First-principles data

At the HSE06 level, Y₂ScGaN₄ in #47 shows a unit cell volume of 101.6 Å³ and a number of formula units Z of 1.

At the r²SCAN+rVV10 level, AgTi₂Te₄ in #10 shows a volume of the conventional unit cell (Z = 1) of 183.6 Å³.